* Ba2Cd2As3 (C2/m), Cu substituting for Cd (site 2 of 2), 1 in 12: DFT (PBEsol) substitution energy 0.75 eV
* Ag3In2Sn2 (C2/m): r2SCAN meta-GGA states at the Fermi level 0.32 per eV per atom
* AgBi3O6 (P21/c): r2SCAN meta-GGA electrons per atom (filled shells, Ag 4d) 9.8, band centre from the valence band top (filled shells, Ag 4d) -1.86 eV, electrons per atom (filled shells, Bi 6s) 1.5, band centre from the valence band top (filled shells, Bi 6s) -8.81 eV, electrons per atom (filled shells, Bi 6p) 1.3, band centre from the valence band top (filled shells, Bi 6p) -4.15 eV
* Ba3Sc2O5F2 (I4/mmm), holes in the valence band: r2SCAN+SOC Seebeck coefficient at 300 K (doping 1e+18 per cm³) 644 μV/K, Seebeck coefficient at 300 K (doping 1e+19 per cm³) 446 μV/K, Seebeck coefficient at 300 K (doping 1e+20 per cm³) 248 μV/K, Seebeck coefficient at 300 K (doping 1e+21 per cm³) 70 μV/K
* Ni2CuB2 (P4/mbm): r2SCAN meta-GGA wavelength (dip in reflectance) 570 nm, reflectance (dip in reflectance) 45 %
* LaPtCu (P6_3/mmc): r2SCAN meta-GGA field gradient Vzz (La) -2.90 ×10²¹ V/m², field gradient's asymmetry (La) 0.00, quadrupole coupling size (La) 14.5 MHz, highest NQR line (La) 3.10 MHz, field gradient Vzz (Cu) 7.00 ×10²¹ V/m², field gradient's asymmetry (Cu) 0.00
* Li2DyYS4 (P2/m): r2SCAN meta-GGA electron mass (at 6° from the normal to the bc plane) 0.57 m_e, electron mass (across that direction) 0.46 m_e
* film of BAs(110) on Si(110), coincidence cell 2: r2SCAN+rVV10 with HSE06 band edges valence offset (film less substrate) 0.636 eV, conduction offset (film less substrate) 1.27 eV
* Na2HPO4·H2O (P-1), at 300 K: r2SCAN meta-GGA lattice thermal conductivity within one 100 nm grain (a) 1.4 W/(m K), lattice thermal conductivity within one 100 nm grain (b) 1.9 W/(m K), lattice thermal conductivity within one 100 nm grain (c) 1.5 W/(m K)
* Pt(111) deposited on WSi2(101): r2SCAN+rVV10 work of separation 4.46 J/m², shortest distance across 2.23 Å, contact potential 0.663 eV
* Hf3Pd4As4 (Pm): r2SCAN meta-GGA states at the Fermi level 0.080 per eV per atom
* CaPtZn3 (Cmcm): PET-OMAD-S (machine-learned potential) formation energy -0.45 eV/atom
* H-terminated diamond(111) contacted by VIr3: r2SCAN with HSE06 band edges (remark: this method failed its lab check) electron barrier 4.55 eV, hole barrier 0.74 eV
* In4Sb2S9 (P-3c1): r2SCAN meta-GGA electrons per atom (filled shells, S 3p) 4.6, band centre from the valence band top (filled shells, S 3p) -2.85 eV
* AuCAs (Pm): r2SCAN+rVV10 density 9.58 g/cm³, energy above competing phases 45 meV/atom, cohesive energy 4.83 eV/atom, states at Fermi level 0.15 per eV per atom
* amorphous Nb40Ta30Ti30 oxide: r2SCAN with HSE06's shift (remark: a learned potential made the glass) calculated Tauc gap 4.252 eV, refractive index at 633 nm 2.239